Computed values

[r2SCAN] orthorhombic La₅MgIn₆ (Immm): L* value = 83, colour parameter a* = -2, CIELAB yellow-blue coordinate b* = 4, CIELAB chroma C* = 5
[r2SCAN] monoclinic Mo₂Be₃B₂ (C2/m): L* value = 77, colour parameter a* = 0.00, CIELAB yellow-blue coordinate b* = 5, CIELAB chroma C* = 5
[r2SCAN] tetragonal Ti₅Ni₄P₄ (I4/m): L* value = 74, colour parameter a* = 3, CIELAB yellow-blue coordinate b* = 0.00, CIELAB chroma C* = 3
[r2SCAN] Ta4ZnGeC2 (P-6m2): L* value = 76, colour parameter a* = -4, CIELAB yellow-blue coordinate b* = 6, CIELAB chroma C* = 7
[r2SCAN] tetragonal Sc₂TiRh₃ (P4/mmm): L* value = 70, colour parameter a* = 8, CIELAB yellow-blue coordinate b* = 0.00, CIELAB chroma C* = 8
[r2SCAN] SrPd6Pt6 (Immm): L* value = 84, colour parameter a* = 2, CIELAB yellow-blue coordinate b* = 3, CIELAB chroma C* = 4
[r2SCAN] MoCr2 (Fd-3m): L* value = 83, colour parameter a* = 1, CIELAB yellow-blue coordinate b* = 2, CIELAB chroma C* = 2
[r2SCAN] cubic Zr₆BiSb (Pm3̄): L* value = 79, colour parameter a* = -2, CIELAB yellow-blue coordinate b* = 9, CIELAB chroma C* = 9